Simulation summary

[r²SCAN] Li₂PaNpN₄ in I4̄m2, no. 119: sizes of spin moments (with spin-orbit coupling, Np) = 1.72 μB